DFT results

Within AM05, CoFe (Pmm2) (remark: another spin order may be lower) is found to have a total spin moment of 4.29 μB/formula unit.
CaN8Ti7 (Fm-3m) was studied in DFT-r2SCAN, where its total spin moment equals 0.00 μB/formula unit.
Within r²SCAN+rVV10, CuC4N2H4Cl2 (C2/m) is found to have a total spin moment of 0.00 μB/formula unit.
HfSe4V (Cmmm) was studied in DFT-PBEsol (remark: another spin order may be lower), where its total spin moment equals 1.07 μB/formula unit.